DFT results

r2SCAN with spin–orbit coupling run on chalcopyrite CdSiAs2 (#122), hole carriers finished: Seebeck coefficient at 300 K and a carrier concentration of 1e+18 cm⁻³ = 352 μV K⁻¹, Seebeck coefficient at 300 K and a carrier concentration of 1e+19 cm⁻³ = 188 μV K⁻¹, Seebeck coefficient at 300 K and a carrier concentration of 1e+20 cm⁻³ = 106 μV K⁻¹, Seebeck coefficient at 300 K and a carrier concentration of 1e+21 cm⁻³ = 55 μV K⁻¹
HSE06 with spin–orbit coupling run on InGa5As4 (#160), mobile electrons finished: Seebeck coefficient at 300 K and a carrier concentration of 1e+18 cm⁻³ = 0 μV K⁻¹, Seebeck coefficient at 300 K and a carrier concentration of 1e+19 cm⁻³ = 0 μV K⁻¹, Seebeck coefficient at 300 K and a carrier concentration of 1e+20 cm⁻³ = 0 μV K⁻¹